Computed values

B13C2(0001) [R-3m]/SiSe2(100) [Ibam] by r²SCAN+rVV10 (remark: this method failed a lab check: work of separation) => ideal work of separation 1.04 J/m²
Sc2Pt2In3Ga (Cm) by DFT (r2SCAN) => density of electronic states at ε_F 0.38 per eV per atom
As2CoHf2 (P63/mmc) by DFT (r2SCAN) => imaginary part of the dielectric constant due to interband transitions at 3 eV 14, imaginary part of the dielectric constant due to interband transitions at 5 eV 11
Rh2SnY (Fm-3m) by DFT (r2SCAN) => imaginary part of the dielectric constant due to interband transitions at 0.5 eV 14, imaginary part of the dielectric constant due to interband transitions at 0.75 eV 11, imaginary part of the dielectric constant due to interband transitions at 1 eV 14, imaginary part of the dielectric constant due to interband transitions at 1.25 eV 21, imaginary part of the dielectric constant due to interband transitions at 1.5 eV 27, imaginary part of the dielectric constant due to interband transitions at 2 eV 12
I4/mcm CoSn2(100) on P21/c MoO2(10-1) by r²SCAN+rVV10 => ideal work of separation 0.979 J/m², shortest distance across the interface 2.08 Å, Φ(film) − Φ(substrate) -0.432 eV
SnS2/BiOI heterobilayer by r²SCAN+rVV10 => interlayer binding energy 11.6 meV/Å^2, vertical distance between the layers 3.65 Å, dipole-induced potential step at the interface 0.0470 eV
Ag2PdPt3 (P-3m1) by DFT (r2SCAN) => B_0 195 GPa
WNi15Al4 (P4/mmm) by DFT (r2SCAN) => W 5d projected DOS at the Fermi level (states/eV per W atom) 0.46, Ni 3d projected DOS at the Fermi level (states/eV per Ni atom) 0.45, Al 3p projected DOS at the Fermi level (states/eV per Al atom) 0.14